Sr6YCrB6O18 in R-3 | HSE06 | unit cell volume (hexagonal axes) 1184 Å³ | number of atoms in the cell 96 | volume per atom 12.33 Å³
AgAu2Sc3 in P4/mmm | mBEEF | unit cell volume 117.1 Å³ | number of atoms in the cell 6
CoFe4V in P4/mmm | r²SCAN | unit cell volume 70.92 Å³ | number of formula units Z 1
Bi4Al4Sc in Pm | r2SCAN+rVV10 | unit cell volume (Z = 8) 1837 Å³ | volume per atom 25.52 Å³
AlFrS2 in C2/c | PBEsol | unit cell volume (Z = 4) 498.2 Å³
Zn5S2Se3 in I-4m2 | Stillinger-Weber (force field) | unit cell volume (20 atoms) 434.5 Å³
Zn2BeSe3 in P3m1 | PBE0+SOC | unit cell volume 126.4 Å³ | number of atoms in the cell 6
ZnTiSc in P4/nmm | HSE06 | unit cell volume 110.5 Å³ | number of atoms in the cell 6